Computed values

cubic Mg2NiIr in Fm-3m, cubic / revTPSS / unit cell volume (16 atoms): 227.0 Å³
triclinic In2AlGaS4 in P1, triclinic / r2SCAN / unit cell volume: 593.9 Å³ / number of formula units Z: 3
monoclinic Ba8AgGa2 in C2/m, monoclinic / r2SCAN+rVV10 / unit cell volume (Z = 2): 944.0 Å³
tetragonal CaZrAsN in P4/nmm, tetragonal / r2SCAN / unit cell volume: 169.6 Å³ / number of formula units Z: 2
tetragonal Y4NbV3Si4 in I-42m, tetragonal / r2SCAN (remark: doubtful) / unit cell volume: 470.4 Å³ / number of atoms in the cell: 24
orthorhombic TiNbO4 in Cmmm, orthorhombic / r2SCAN / unit cell volume: 133.3 Å³ / number of formula units Z: 2 / volume per atom: 11.11 Å³
Ga3InN4 in P-43m / PET-OMAD-S (machine-learned potential) / unit cell volume (8 atoms): 98.79 Å³ / volume per atom: 12.35 Å³
BaSrZrHfO6 in Pmmm / LDA / unit cell volume (10 atoms): 139.2 Å³